According to DFT (r2SCAN), Al2O2(O2) (space group P-1, No. 2) has a net magnetization of 0.00 Bohr magnetons per atom.
At the PET-OMat-S (machine-learned potential) level, ZrRuCu2 (space group P4/mmm, No. 123) shows an atomic volume of 14.7 Å^3/atom.
At the DFT (r2SCAN) level, NpP2BrO8 (space group P-1) shows a P-site Vzz of -2.92 ×10²¹ V/m², a ηQ(P) of 0.22, a Br-site Vzz of 147 ×10²¹ V/m², a ηQ(Br) of 0.03, a Br quadrupolar coupling constant CQ (absolute value) of 1094 MHz and a highest Br NQR frequency of 547 MHz.
According to DFT (r2SCAN), BaRh2Cu (space group R-3m, No. 166) has a L* (CIELAB colour) of 79, an a* of -3, a CIELAB b* (+ yellow, − blue) of 0.00 and a chroma in the CIE L*a*b* colour space of 3.
According to DFT (r2SCAN), YNi2 (space group Fd-3m) has an average self-force constant of Y of 114 N/m and an average self-force constant of Ni of 108 N/m.
According to r2SCAN+rVV10, GeSiN2 (space group P3m1, No. 156) has a theoretical VBM–CBM gap of 1.47 eV.
At the DFT (r2SCAN) level, Sc8Ni2Ag (space group C2/m, No. 12) shows a bulk modulus of 68 GPa.
At the hybrid DFT (HSE06) level, Pb8MnSi6O21 (space group R-3c) shows a theoretical minimum direct band gap of 3.82 eV and a theoretical Eg^SOC of 3.70 eV.
According to DFT (r2SCAN), V6InSb (space group Pm-3, No. 200) has a net magnetization of 0.00 Bohr magnetons per atom.
According to rVV10, orthorhombic CuGeO3 (remark: not the ground state) has a maximum local spin moment of 0.646 μ_B.
According to r2SCAN+D3(BJ), a 2D sheet of HfSnSe4 (space group P21/m, No. 11) (1 layer) has a cleavage energy Ecl of 0.30 J/m^2.
According to r2SCAN+rVV10, KCrP2Se5S2 (space group C2) has a hole effective mass along [101] of 0.70 mₑ, a m*h,b of 20 mₑ and a hole mass along an axis tilted 17° from [10−1] of 48 mₑ.